zirconium silicon telluride (ZrSiTe) (space group P4/nmm, #129) by r2SCAN with spin–orbit coupling (remark: The undoped crystal's own electrons and holes change the coefficient by 10 μV/K or more up to 10²¹ per cm³ at 300 K, up to 10²¹ at 600 K and up to 10²¹ at 900 K, and the second set's often at heavier doping and lower temperature too. Those values, of which some even have their sign reversed, hang on the overlap, and on giving electrons and holes the same relaxation time. r2SCAN can close a real gap. HSE06 gives these bands no gap) → intrinsic a-axis thermopower at 600 K -7 μV K⁻¹, intrinsic Seebeck coefficient along the c axis at room temperature -25 μV K⁻¹, intrinsic Seebeck coefficient along the c axis at 600 K -36 μV K⁻¹, intrinsic Seebeck coefficient along the c axis at 900 K -36 μV K⁻¹
La₄CuAl (space group P2₁/m, #11) by r2SCAN meta-GGA → volume 29.4 Å³ per atom
KIn₃F₄ (space group Pm, #6) by r2SCAN meta-GGA → average distance from In to its 4 nearest neighbors 2.420 Å
Hg₇S₂Te₅ (space group R3m, #160), at 0.5 GPa by r2SCAN meta-GGA → lattice constant a 4.511 Å, unit cell dimension c 77.31 Å, crystal density 7.702 g/cm³, mean nearest-neighbour distance 2.718 Å, minimum first-shell distance around S 2.553 Å, maximum first-shell S–neighbour separation r_max 2.688 Å
La2MgCoO6 (space group R-3) by HSE06 hybrid DFT → largest absolute integrated magnetization in any Co atomic sphere 0.98 μ_B
RbSrBO3 (space group P63/mmc) by r2SCAN meta-GGA → volume 15.7 Å³ per atom
CrBe₂ (space group P6₃/mmc, #194) by r2SCAN meta-GGA → phonon contribution to the Helmholtz free energy (T = 50 K) 83 meV per atom, phonon contribution to the Helmholtz free energy (T = 100 K) 82 meV per atom, phonon contribution to the Helmholtz free energy (T = 200 K) 78 meV per atom, phonon contribution to the Helmholtz free energy (T = 298 K) 68 meV per atom, phonon contribution to the Helmholtz free energy (T = 600 K) 4 meV per atom, phonon contribution to the Helmholtz free energy (T = 1000 K) -134 meV per atom
Gd₂Ni₇ (space group R3̄m, #166) by r2SCAN meta-GGA → magnetization 1.17 T, spin polarization ratio at the Fermi level 51 % [observed: Gd2Ni7 (phase not stated): saturation moment per atom 1.406 μB]